compound  symmetry  system  method  remark  free-to-bound emission linewidth at 300 K (electron capture in charge state 0) [eV]
baddeleyite-type NbON  P21/c  N on O's site  r2SCAN with HSE06 band edges  further charges may be stable  0.45